Calculated properties

Sc₂BiSe (P6₃/mmc, hexagonal)
functional: r2SCAN
energy relative to competing phases: 28 meV atom⁻¹
total DOS at the Fermi energy: 0.64 per eV per atom

La₂FeTe₄ (Immm, orthorhombic)
functional: r²SCAN+rVV10
energy relative to competing phases: 48 meV atom⁻¹
total DOS at the Fermi energy: 0.22 per eV per atom

Gd4MgMnCr2O12 (P-1)
functional: r²SCAN+U
energy relative to competing phases: 20 meV atom⁻¹

SrZr2NbN5 (Pnma)
functional: r2SCAN
energy relative to competing phases: -31 meV atom⁻¹
cohesive energy per atom: 6.40 eV/atom